Computed values

| Compound | Space group | Theory | Result |
|---|---|---|---|
| trigonal USnCl6 | P-31c | r²SCAN+U shifted to the HSE06 gap | ordinary index no at 589 nm (E ⊥ c) 2.00; refractive index for 589 nm light polarised parallel to the c-axis 2.02 |
| triclinic CsKTi2Br8 | P-1 | r²SCAN+U+rVV10 shifted to the HSE06 gap | refractive index at 589 nm for light polarized at 63° to a 1.82; RI at 589 nm (26° from the c axis) 1.83; refractive index at 589 nm for light polarized at 30° to b 1.83 |
| tetragonal Ca2IClF2 | P4mm | r²SCAN+rVV10 shifted to the HSE06 gap | ordinary index no at 589 nm (E ⊥ c) 1.89; refractive index for 589 nm light polarised parallel to the c-axis 1.83 |
| tetragonal Ca2TeF2 | I4/mmm | r²SCAN shifted to the HSE06 gap | ordinary index no at 589 nm (E ⊥ c) 2.36; refractive index for 589 nm light polarised parallel to the c-axis 2.10 |
| orthorhombic BaPb2S3 | Immm | r²SCAN+rVV10 shifted to the HSE06 gap | refractive index along the a axis at 589 nm 3.30; real part of the refractive index for E ∥ b at 589 nm 3.84; refractive index for 589 nm light polarised parallel to the c-axis 3.26 |
| BaCoN3 | C2/m | r²SCAN shifted to the HSE06 gap | real part of the refractive index for E ∥ b at 589 nm 2.14; refractive index at 589 nm for light polarized at 22° to a 3.08; RI at 589 nm (33° from the c axis) 3.76 |
| monoclinic Rb2BaPaSe4 | P2/m | r²SCAN+rVV10 shifted to the HSE06 gap | RI at 589 nm (34° from the c axis) 2.09; real part of the refractive index for E ∥ b at 589 nm 2.20; refractive index at 589 nm for light polarized at 16° to a 2.24 |
| monoclinic AuIn2PuO8 | C2/m | r²SCAN shifted to the HSE06 gap | refractive index at 589 nm for light polarized at 12° to a 2.29; RI at 589 nm (19° from the c axis) 2.56; real part of the refractive index for E ∥ b at 589 nm 2.71 |
| monoclinic BaCuIrO6 | C2 | r²SCAN shifted to the HSE06 gap | RI at 589 nm (30° from the c axis) 2.60; refractive index at 589 nm for light polarized at 53° to a 2.89; refractive index at 589 nm for light polarized at 38° to b 3.20 |
| monoclinic YWN3 | P2_1/m | r²SCAN shifted to the HSE06 gap | RI at 589 nm (32° from the c axis) 2.62; refractive index at 589 nm for light polarized at 51° to a 2.78; real part of the refractive index for E ∥ b at 589 nm 2.81 |
| monoclinic Mg2Ge2As3P | C2 | r²SCAN shifted to the HSE06 gap | real part of the refractive index for E ∥ b at 589 nm 3.68; RI at 589 nm (10° from the c axis) 3.70; refractive index at 589 nm for light polarized at 18° to a 3.83 |
| monoclinic Zn2SnTa2O8 | C2/c | r²SCAN shifted to the HSE06 gap | real part of the refractive index for E ∥ b at 589 nm 2.24; RI at 589 nm (15° from the c axis) 2.26; refractive index at 589 nm for light polarized at 17° to a 2.32 |
| monoclinic RbBa2(N3)5 | P2/c | r²SCAN shifted to the HSE06 gap | refractive index at 589 nm for light polarized at 14° to a 1.78; real part of the refractive index for E ∥ b at 589 nm 1.98; RI at 589 nm (22° from the c axis) 1.99 |
| monoclinic TcBr2 | C2/m | r²SCAN+rVV10 shifted to the HSE06 gap | refractive index at 589 nm nearly normal to the bc plane 2.31; RI at 589 nm (9° from the c axis) 2.58; real part of the refractive index for E ∥ b at 589 nm 2.64 |
| orthorhombic Rb2BO2(OH) | Pnma | r²SCAN shifted to the HSE06 gap | refractive index along the a axis at 589 nm 1.57; real part of the refractive index for E ∥ b at 589 nm 1.53; refractive index for 589 nm light polarised parallel to the c-axis 1.58 |
| CsGeVI6 | C2 | r²SCAN+U+rVV10 shifted to the HSE06 gap | RI at 589 nm (22° from the c axis) 2.33; refractive index at 589 nm for light polarized at 22° to a 2.37; real part of the refractive index for E ∥ b at 589 nm 2.39 |
| Ho3SbO3 | C2/m | r²SCAN shifted to the HSE06 gap | refractive index at 589 nm for light polarized at 14° to a 2.83; real part of the refractive index for E ∥ b at 589 nm 3.36; RI at 589 nm (42° from the c axis) 3.15 |
| SiC2N6H12F6 | C2/m | r²SCAN+rVV10 shifted to the HSE06 gap | index of refraction at 589 nm for light polarized perpendicular to the ab-plane 1.39; refractive index along the a axis at 589 nm 1.54; real part of the refractive index for E ∥ b at 589 nm 1.55 |
| rhombohedral Co2MnFe3(PO4)6 | R3 | r²SCAN+U shifted to the HSE06 gap | ordinary index no at 589 nm (E ⊥ c) 2.04; refractive index for 589 nm light polarised parallel to the c-axis 1.82 |
| TbErAc2O6 | P21/c | r²SCAN shifted to the HSE06 gap | index of refraction at 589 nm for light polarized perpendicular to the ab-plane 2.00; real part of the refractive index for E ∥ b at 589 nm 2.02; refractive index along the a axis at 589 nm 2.04 |
| triclinic Pr5Si2O8(SeO3)3F | P-1 | r²SCAN shifted to the HSE06 gap | refractive index at 589 nm for light polarized at 45° to a 1.87; refractive index at 589 nm for light polarized at 54° to a 1.89; RI at 589 nm (30° from the c axis) 1.91 |
| K3Sr2WO6 | P-1 | r²SCAN+U shifted to the HSE06 gap | RI at 589 nm (31° from the c axis) 1.84; refractive index at 589 nm for light polarized at 63° to b 1.89; refractive index at 589 nm for light polarized at 26° to a 1.94 |
| tetragonal TlBi2O4Cl | P4/mmm | r²SCAN shifted to the HSE06 gap | ordinary index no at 589 nm (E ⊥ c) 2.43; refractive index for 589 nm light polarised parallel to the c-axis 2.34 |
| rhombohedral CdIn4P4Se | R3m | r²SCAN+rVV10 shifted to the HSE06 gap | ordinary index no at 589 nm (E ⊥ c) 3.31; refractive index for 589 nm light polarised parallel to the c-axis 3.30 |
| trigonal RbNdCr2O8 | P-3m1 | r²SCAN shifted to the HSE06 gap | ordinary index no at 589 nm (E ⊥ c) 1.92; refractive index for 589 nm light polarised parallel to the c-axis 1.96 |
| monoclinic TlPu(SO4)2 | C2/m | r²SCAN shifted to the HSE06 gap | refractive index along the a axis at 589 nm 1.65; real part of the refractive index for E ∥ b at 589 nm 1.67; index of refraction at 589 nm for light polarized perpendicular to the ab-plane 1.69 |
| monoclinic Mn2F7 | C2/m | r²SCAN+U shifted to the HSE06 gap | RI at 589 nm (25° from the c axis) 1.78; real part of the refractive index for E ∥ b at 589 nm 1.80; refractive index at 589 nm for light polarized at 65° to a 1.94 |
| trigonal LiBa2TcH6 | P-3m1 | r²SCAN shifted to the HSE06 gap | ordinary index no at 589 nm (E ⊥ c) 2.57; refractive index for 589 nm light polarised parallel to the c-axis 2.31 |
| hexagonal FrScPo2 | P6_3/mmc | r²SCAN shifted to the HSE06 gap with spin–orbit coupling | ordinary index no at 589 nm (E ⊥ c) 2.97; refractive index for 589 nm light polarised parallel to the c-axis 2.89 |
| monoclinic SrSb2S4 | Cc | r²SCAN+rVV10 shifted to the HSE06 gap | RI at 589 nm (56° from the c axis) 3.12; real part of the refractive index for E ∥ b at 589 nm 3.22; refractive index at 589 nm for light polarized at 22° to a 3.34 |
| RbTl3I4 | Cmmm | r²SCAN shifted to the HSE06 gap with spin–orbit coupling | refractive index along the a axis at 589 nm 2.44; real part of the refractive index for E ∥ b at 589 nm 2.44; refractive index for 589 nm light polarised parallel to the c-axis 2.45 |
| AgSc(SeO4)2 | C2/m | r²SCAN shifted to the HSE06 gap | real part of the refractive index for E ∥ b at 589 nm 1.78; refractive index at 589 nm for light polarized at 39° to a 1.80; RI at 589 nm (40° from the c axis) 1.83 |